DFT results

glassy Ge₃₂S₆₈ / r2SCAN+rVV10 (remark: a learned potential made the glass) / harmonic vibrational heat capacity per unit mass at 500 K: 0.527 J g⁻¹ K⁻¹ / harmonic vibrational heat capacity per unit mass at 600 K: 0.535 J g⁻¹ K⁻¹
glassy Ge₄₃Se₄₀Te₁₇ / r2SCAN+rVV10 (remark: a learned potential made the glass) / harmonic vibrational heat capacity per unit mass at 500 K: 0.290 J g⁻¹ K⁻¹ / harmonic vibrational heat capacity per unit mass at 600 K: 0.292 J g⁻¹ K⁻¹
glassy Ge₂₀Te₅₂S₂₈ / r2SCAN+rVV10 (remark: a learned potential made the glass) / harmonic vibrational heat capacity per unit mass at 100 K: 0.192 J g⁻¹ K⁻¹ / harmonic vibrational heat capacity per unit mass at 150 K: 0.225 J g⁻¹ K⁻¹ / harmonic vibrational heat capacity per unit mass at 200 K: 0.243 J g⁻¹ K⁻¹ / harmonic vibrational heat capacity per unit mass at 250 K: 0.254 J g⁻¹ K⁻¹ / harmonic vibrational heat capacity per unit mass at room temperature: 0.260 J g⁻¹ K⁻¹ / harmonic vibrational heat capacity per unit mass at 400 K: 0.267 J g⁻¹ K⁻¹
amorphous Si47Te53 / r2SCAN+rVV10 (remark: a learned potential made the glass) / harmonic vibrational heat capacity per unit mass at 500 K: 0.296 J g⁻¹ K⁻¹ / harmonic vibrational heat capacity per unit mass at 600 K: 0.300 J g⁻¹ K⁻¹
glassy 59SiO₂-25.4CaO-8.1B₂O₃-7.5Al₂O₃ (mol%) / r2SCAN+rVV10 (remark: a learned potential made the glass) / harmonic vibrational heat capacity per unit mass at 500 K: 0.967 J g⁻¹ K⁻¹ / harmonic vibrational heat capacity per unit mass at 600 K: 1.03 J g⁻¹ K⁻¹
glassy 93SiO₂-7B₂O₃ (mol%) / r2SCAN+rVV10 (remark: a learned potential made the glass; the cells have voids) / harmonic vibrational heat capacity per unit mass at 500 K: 0.991 J g⁻¹ K⁻¹ / harmonic vibrational heat capacity per unit mass at 600 K: 1.06 J g⁻¹ K⁻¹
glassy 10PbO-90TeO₂ (mol%) / r2SCAN+rVV10 (remark: a learned potential made the glass) / harmonic vibrational heat capacity per unit mass at 100 K: 0.178 J g⁻¹ K⁻¹ / harmonic vibrational heat capacity per unit mass at 150 K: 0.241 J g⁻¹ K⁻¹ / harmonic vibrational heat capacity per unit mass at 200 K: 0.288 J g⁻¹ K⁻¹ / harmonic vibrational heat capacity per unit mass at 250 K: 0.321 J g⁻¹ K⁻¹ / harmonic vibrational heat capacity per unit mass at room temperature: 0.346 J g⁻¹ K⁻¹ / harmonic vibrational heat capacity per unit mass at 400 K: 0.378 J g⁻¹ K⁻¹
amorphous Ge42Sb27Te31 / r2SCAN+rVV10 (remark: a learned potential made the glass) / harmonic vibrational heat capacity per unit mass at 500 K: 0.239 J g⁻¹ K⁻¹ / harmonic vibrational heat capacity per unit mass at 600 K: 0.240 J g⁻¹ K⁻¹
glassy 69.8ZrO₂-26TiO₂-4.2Ta₂O₅ (mol%) / r2SCAN+rVV10 (remark: a learned potential made the glass) / harmonic vibrational heat capacity per unit mass at 500 K: 0.560 J g⁻¹ K⁻¹ / harmonic vibrational heat capacity per unit mass at 600 K: 0.580 J g⁻¹ K⁻¹
amorphous La61Si22Al11Zr6 oxide / r2SCAN+rVV10 (remark: a learned potential made the glass) / harmonic vibrational heat capacity per unit mass at 500 K: 0.465 J g⁻¹ K⁻¹ / harmonic vibrational heat capacity per unit mass at 600 K: 0.480 J g⁻¹ K⁻¹
glassy Hf₀.₅₆La₀.₄₄O₁.₂₀₈N₀.₃₈₁ / r2SCAN+rVV10 (remark: a learned potential made the glass) / harmonic vibrational heat capacity per unit mass at 500 K: 0.318 J g⁻¹ K⁻¹ / harmonic vibrational heat capacity per unit mass at 600 K: 0.326 J g⁻¹ K⁻¹
glassy B₂₈C₆₅H₇ (mass density 3.063 g cm⁻³) / r2SCAN+rVV10 (remark: a learned potential made the glass; the glass is under strong stress) / harmonic vibrational heat capacity per unit mass at 100 K: 0.0753 J g⁻¹ K⁻¹ / harmonic vibrational heat capacity per unit mass at 150 K: 0.208 J g⁻¹ K⁻¹ / harmonic vibrational heat capacity per unit mass at 200 K: 0.380 J g⁻¹ K⁻¹ / harmonic vibrational heat capacity per unit mass at 250 K: 0.568 J g⁻¹ K⁻¹ / harmonic vibrational heat capacity per unit mass at room temperature: 0.756 J g⁻¹ K⁻¹ / harmonic vibrational heat capacity per unit mass at 400 K: 1.09 J g⁻¹ K⁻¹
glassy Ge₂₂Te₇₈ / r2SCAN+rVV10 (remark: a learned potential made the glass) / harmonic vibrational heat capacity per unit mass at 500 K: 0.214 J g⁻¹ K⁻¹ / harmonic vibrational heat capacity per unit mass at 600 K: 0.214 J g⁻¹ K⁻¹
non-crystalline Cu₆₁Si₃₉ / r2SCAN (remark: a learned potential made the glass; some cells are partly ordered) / harmonic vibrational heat capacity per unit mass at 500 K: 0.485 J g⁻¹ K⁻¹ / harmonic vibrational heat capacity per unit mass at 600 K: 0.490 J g⁻¹ K⁻¹
amorphous Zn65In25Ga10 oxide / r2SCAN+rVV10 (remark: a learned potential made the glass) / harmonic vibrational heat capacity per unit mass at 100 K: 0.211 J g⁻¹ K⁻¹ / harmonic vibrational heat capacity per unit mass at 150 K: 0.299 J g⁻¹ K⁻¹ / harmonic vibrational heat capacity per unit mass at 200 K: 0.366 J g⁻¹ K⁻¹ / harmonic vibrational heat capacity per unit mass at 250 K: 0.413 J g⁻¹ K⁻¹ / harmonic vibrational heat capacity per unit mass at room temperature: 0.447 J g⁻¹ K⁻¹ / harmonic vibrational heat capacity per unit mass at 400 K: 0.489 J g⁻¹ K⁻¹
amorphous In58Sn33Ga9 oxide / r2SCAN+rVV10 (remark: a learned potential made the glass) / harmonic vibrational heat capacity per unit mass at 500 K: 0.432 J g⁻¹ K⁻¹ / harmonic vibrational heat capacity per unit mass at 600 K: 0.446 J g⁻¹ K⁻¹
glassy Ge₂₂In₁₃Se₆₅ / r2SCAN+rVV10 (remark: a learned potential made the glass) / harmonic vibrational heat capacity per unit mass at 100 K: 0.210 J g⁻¹ K⁻¹ / harmonic vibrational heat capacity per unit mass at 150 K: 0.251 J g⁻¹ K⁻¹ / harmonic vibrational heat capacity per unit mass at 200 K: 0.271 J g⁻¹ K⁻¹ / harmonic vibrational heat capacity per unit mass at 250 K: 0.281 J g⁻¹ K⁻¹ / harmonic vibrational heat capacity per unit mass at room temperature: 0.288 J g⁻¹ K⁻¹ / harmonic vibrational heat capacity per unit mass at 400 K: 0.294 J g⁻¹ K⁻¹
amorphous Si82Zr18 oxynitride with 67% N / r2SCAN+rVV10 (remark: a learned potential made the glass) / harmonic vibrational heat capacity per unit mass at 100 K: 0.177 J g⁻¹ K⁻¹ / harmonic vibrational heat capacity per unit mass at 150 K: 0.306 J g⁻¹ K⁻¹ / harmonic vibrational heat capacity per unit mass at 200 K: 0.421 J g⁻¹ K⁻¹ / harmonic vibrational heat capacity per unit mass at 250 K: 0.520 J g⁻¹ K⁻¹ / harmonic vibrational heat capacity per unit mass at room temperature: 0.602 J g⁻¹ K⁻¹ / harmonic vibrational heat capacity per unit mass at 400 K: 0.724 J g⁻¹ K⁻¹
glassy 37Al₂O₃-34.2BaO-21.9SiO₂-6.8ZrO₂ (mol%) / r2SCAN+rVV10 (remark: a learned potential made the glass) / harmonic vibrational heat capacity per unit mass at 100 K: 0.213 J g⁻¹ K⁻¹ / harmonic vibrational heat capacity per unit mass at 150 K: 0.314 J g⁻¹ K⁻¹ / harmonic vibrational heat capacity per unit mass at 200 K: 0.398 J g⁻¹ K⁻¹ / harmonic vibrational heat capacity per unit mass at 250 K: 0.465 J g⁻¹ K⁻¹ / harmonic vibrational heat capacity per unit mass at room temperature: 0.519 J g⁻¹ K⁻¹ / harmonic vibrational heat capacity per unit mass at 400 K: 0.595 J g⁻¹ K⁻¹
glassy Si₀.₅₂B₀.₄₈O₁.₂₅₈N₀.₃₃₄ / r2SCAN+rVV10 (remark: a learned potential made the glass) / harmonic vibrational heat capacity per unit mass at 100 K: 0.273 J g⁻¹ K⁻¹ / harmonic vibrational heat capacity per unit mass at 150 K: 0.427 J g⁻¹ K⁻¹ / harmonic vibrational heat capacity per unit mass at 200 K: 0.564 J g⁻¹ K⁻¹ / harmonic vibrational heat capacity per unit mass at 250 K: 0.684 J g⁻¹ K⁻¹ / harmonic vibrational heat capacity per unit mass at room temperature: 0.789 J g⁻¹ K⁻¹ / harmonic vibrational heat capacity per unit mass at 400 K: 0.954 J g⁻¹ K⁻¹
amorphous In66Zn16Ga11Sn7 oxide / r2SCAN+rVV10 (remark: a learned potential made the glass) / harmonic vibrational heat capacity per unit mass at 100 K: 0.175 J g⁻¹ K⁻¹ / harmonic vibrational heat capacity per unit mass at 150 K: 0.253 J g⁻¹ K⁻¹ / harmonic vibrational heat capacity per unit mass at 200 K: 0.312 J g⁻¹ K⁻¹ / harmonic vibrational heat capacity per unit mass at 250 K: 0.355 J g⁻¹ K⁻¹ / harmonic vibrational heat capacity per unit mass at room temperature: 0.386 J g⁻¹ K⁻¹ / harmonic vibrational heat capacity per unit mass at 400 K: 0.423 J g⁻¹ K⁻¹
glassy Ge₂₃In₅Te₇₂ / r2SCAN+rVV10 (remark: a learned potential made the glass) / harmonic vibrational heat capacity per unit mass at 100 K: 0.176 J g⁻¹ K⁻¹ / harmonic vibrational heat capacity per unit mass at 150 K: 0.196 J g⁻¹ K⁻¹ / harmonic vibrational heat capacity per unit mass at 200 K: 0.205 J g⁻¹ K⁻¹ / harmonic vibrational heat capacity per unit mass at 250 K: 0.210 J g⁻¹ K⁻¹ / harmonic vibrational heat capacity per unit mass at room temperature: 0.212 J g⁻¹ K⁻¹ / harmonic vibrational heat capacity per unit mass at 400 K: 0.215 J g⁻¹ K⁻¹
glassy 55.7SiO₂-41.2MgO-3.1B₂O₃ (mol%) / r2SCAN+rVV10 (remark: a learned potential made the glass) / harmonic vibrational heat capacity per unit mass at 500 K: 1.02 J g⁻¹ K⁻¹ / harmonic vibrational heat capacity per unit mass at 600 K: 1.08 J g⁻¹ K⁻¹
amorphous Ga13Te69Se18 / r2SCAN+rVV10 (remark: a learned potential made the glass) / harmonic vibrational heat capacity per unit mass at 100 K: 0.180 J g⁻¹ K⁻¹ / harmonic vibrational heat capacity per unit mass at 150 K: 0.201 J g⁻¹ K⁻¹ / harmonic vibrational heat capacity per unit mass at 200 K: 0.210 J g⁻¹ K⁻¹ / harmonic vibrational heat capacity per unit mass at 250 K: 0.215 J g⁻¹ K⁻¹ / harmonic vibrational heat capacity per unit mass at room temperature: 0.218 J g⁻¹ K⁻¹ / harmonic vibrational heat capacity per unit mass at 400 K: 0.220 J g⁻¹ K⁻¹
glassy Si₂₃Ag₂₀S₅₇ / r2SCAN+rVV10 (remark: a learned potential made the glass) / harmonic vibrational heat capacity per unit mass at 500 K: 0.507 J g⁻¹ K⁻¹ / harmonic vibrational heat capacity per unit mass at 600 K: 0.516 J g⁻¹ K⁻¹
glassy Si₇₈N₆H₁₆ (mass density 2.285 g cm⁻³) / r2SCAN+rVV10 (remark: a learned potential made the glass) / harmonic vibrational heat capacity per unit mass at 500 K: 0.921 J g⁻¹ K⁻¹ / harmonic vibrational heat capacity per unit mass at 600 K: 0.957 J g⁻¹ K⁻¹
glassy 75HfO₂·25SiO₂ / r2SCAN+rVV10 (remark: a learned potential made the glass) / harmonic vibrational heat capacity per unit mass at 100 K: 0.127 J g⁻¹ K⁻¹ / harmonic vibrational heat capacity per unit mass at 150 K: 0.190 J g⁻¹ K⁻¹ / harmonic vibrational heat capacity per unit mass at 200 K: 0.240 J g⁻¹ K⁻¹ / harmonic vibrational heat capacity per unit mass at 250 K: 0.279 J g⁻¹ K⁻¹ / harmonic vibrational heat capacity per unit mass at room temperature: 0.309 J g⁻¹ K⁻¹ / harmonic vibrational heat capacity per unit mass at 400 K: 0.350 J g⁻¹ K⁻¹
non-crystalline Fe₆₇B₂₇Ta₆ / r2SCAN (remark: a learned potential made the glass) / harmonic vibrational heat capacity per unit mass at 100 K: 0.200 J g⁻¹ K⁻¹ / harmonic vibrational heat capacity per unit mass at 150 K: 0.289 J g⁻¹ K⁻¹ / harmonic vibrational heat capacity per unit mass at 200 K: 0.345 J g⁻¹ K⁻¹ / harmonic vibrational heat capacity per unit mass at 250 K: 0.381 J g⁻¹ K⁻¹ / harmonic vibrational heat capacity per unit mass at room temperature: 0.406 J g⁻¹ K⁻¹ / harmonic vibrational heat capacity per unit mass at 400 K: 0.435 J g⁻¹ K⁻¹
glassy Sb₄₀Se₅₂Te₈ / r2SCAN+rVV10 (remark: a learned potential made the glass) / harmonic vibrational heat capacity per unit mass at 500 K: 0.246 J g⁻¹ K⁻¹ / harmonic vibrational heat capacity per unit mass at 600 K: 0.247 J g⁻¹ K⁻¹
amorphous Si88Zr12 oxynitride with 72% N / r2SCAN+rVV10 (remark: a learned potential made the glass) / harmonic vibrational heat capacity per unit mass at 500 K: 0.847 J g⁻¹ K⁻¹ / harmonic vibrational heat capacity per unit mass at 600 K: 0.905 J g⁻¹ K⁻¹
amorphous Co58Nb16Si16B10 / r2SCAN (remark: a learned potential made the glass) / harmonic vibrational heat capacity per unit mass at 500 K: 0.434 J g⁻¹ K⁻¹ / harmonic vibrational heat capacity per unit mass at 600 K: 0.440 J g⁻¹ K⁻¹
glassy Ge₁₃Se₆₂Te₂₅ / r2SCAN+rVV10 (remark: a learned potential made the glass) / harmonic vibrational heat capacity per unit mass at 100 K: 0.204 J g⁻¹ K⁻¹ / harmonic vibrational heat capacity per unit mass at 150 K: 0.236 J g⁻¹ K⁻¹ / harmonic vibrational heat capacity per unit mass at 200 K: 0.251 J g⁻¹ K⁻¹ / harmonic vibrational heat capacity per unit mass at 250 K: 0.259 J g⁻¹ K⁻¹ / harmonic vibrational heat capacity per unit mass at room temperature: 0.264 J g⁻¹ K⁻¹ / harmonic vibrational heat capacity per unit mass at 400 K: 0.269 J g⁻¹ K⁻¹